First-principles data

Calculations on Ni2Rh (Cmcm) with r2SCAN meta-GGA yield a unit cell volume (Z = 4) of 142.3 Å³.